Simulation summary

According to r2SCAN, Be2SrN2 (I4/mcm) has a vibrational entropy (50 K) of 4.0 J/(mol K), a vibrational entropy (100 K) of 18.0 J/(mol K), a vibrational entropy (200 K) of 47.5 J/(mol K), a vibrational entropy (298 K) of 74.5 J/(mol K), a vibrational entropy (600 K) of 140.0 J/(mol K) and a vibrational entropy (1000 K) of 197.5 J/(mol K). According to r2SCAN, OsSbSe (P21/c) has a vibrational entropy (50 K) of 6.3 J/(mol K), a vibrational entropy (100 K) of 27.6 J/(mol K), a vibrational entropy (200 K) of 66.3 J/(mol K), a vibrational entropy (298 K) of 93.3 J/(mol K), a vibrational entropy (600 K) of 144.0 J/(mol K) and a vibrational entropy (1000 K) of 181.8 J/(mol K). According to r2SCAN, Li(H2SeO3)(HSeO3) (lithium trihydrogen selenite) (Pc) has a vibrational entropy (50 K) of 19 J/(mol K), a vibrational entropy (100 K) of 61 J/(mol K), a vibrational entropy (200 K) of 140 J/(mol K), a vibrational entropy (298 K) of 206 J/(mol K), a vibrational entropy (600 K) of 355 J/(mol K) and a vibrational entropy (1000 K) of 485 J/(mol K). At the r2SCAN level, ScNbO4 (scandium niobate) (Pnc2) shows a vibrational entropy (50 K) of 3.6 J/(mol K), a vibrational entropy (100 K) of 19.8 J/(mol K), a vibrational entropy (200 K) of 63.0 J/(mol K), a vibrational entropy (298 K) of 102.6 J/(mol K), a vibrational entropy (600 K) of 191.4 J/(mol K) and a vibrational entropy (1000 K) of 264.0 J/(mol K). At the r2SCAN level, Y2CSe (R-3m) shows a vibrational entropy (50 K) of 7.6 J/(mol K), a vibrational entropy (100 K) of 33.2 J/(mol K), a vibrational entropy (200 K) of 80.4 J/(mol K), a vibrational entropy (298 K) of 114.8 J/(mol K), a vibrational entropy (600 K) of 180.8 J/(mol K) and a vibrational entropy (1000 K) of 230.8 J/(mol K). According to r2SCAN, ScYSi2O7 (C2) has a vibrational entropy (50 K) of 8 J/(mol K), a vibrational entropy (100 K) of 35 J/(mol K), a vibrational entropy (200 K) of 106 J/(mol K), a vibrational entropy (298 K) of 170 J/(mol K), a vibrational entropy (600 K) of 321 J/(mol K) and a vibrational entropy (1000 K) of 450 J/(mol K). According to r²SCAN+U, Nb9MoO25 (C2) has a vibrational entropy (50 K) of 38 J/(mol K), a vibrational entropy (100 K) of 158 J/(mol K), a vibrational entropy (200 K) of 438 J/(mol K), a vibrational entropy (298 K) of 676 J/(mol K), a vibrational entropy (600 K) of 1194 J/(mol K) and a vibrational entropy (1000 K) of 1617 J/(mol K). At the r2SCAN level, monoclinic HfO2 (P21/c) shows a vibrational entropy (50 K) of 3.3 J/(mol K), a vibrational entropy (100 K) of 13.2 J/(mol K), a vibrational entropy (200 K) of 36.0 J/(mol K), a vibrational entropy (298 K) of 56.1 J/(mol K), a vibrational entropy (600 K) of 100.8 J/(mol K) and a vibrational entropy (1000 K) of 137.1 J/(mol K). In the lab, it shows a standard entropy of 59.4 J/(mol K) (monoclinic, 298 K). According to r2SCAN, ZnIn2O4 (Pnma) has a vibrational entropy (50 K) of 12.6 J/(mol K), a vibrational entropy (100 K) of 43.4 J/(mol K), a vibrational entropy (200 K) of 104.3 J/(mol K), a vibrational entropy (298 K) of 155.4 J/(mol K), a vibrational entropy (600 K) of 262.5 J/(mol K) and a vibrational entropy (1000 K) of 348.6 J/(mol K). According to r²SCAN+U, AuNiF6 (R-3) has a vibrational entropy (50 K) of 16.0 J/(mol K), a vibrational entropy (100 K) of 55.2 J/(mol K), a vibrational entropy (200 K) of 133.6 J/(mol K), a vibrational entropy (298 K) of 196.0 J/(mol K), a vibrational entropy (600 K) of 322.4 J/(mol K) and a vibrational entropy (1000 K) of 421.6 J/(mol K). At the r²SCAN+rVV10 level, CdHgTe2 (P3m1) shows a vibrational entropy (50 K) of 53.2 J/(mol K), a vibrational entropy (100 K) of 103.2 J/(mol K), a vibrational entropy (200 K) of 166.0 J/(mol K), a vibrational entropy (298 K) of 204.4 J/(mol K), a vibrational entropy (600 K) of 273.6 J/(mol K) and a vibrational entropy (1000 K) of 324.4 J/(mol K). At the r2SCAN level, TmLiSiO4 (Pnma) shows a vibrational entropy (50 K) of 8.4 J/(mol K), a vibrational entropy (100 K) of 31.5 J/(mol K), a vibrational entropy (200 K) of 81.9 J/(mol K), a vibrational entropy (298 K) of 126.0 J/(mol K), a vibrational entropy (600 K) of 225.4 J/(mol K) and a vibrational entropy (1000 K) of 308.7 J/(mol K).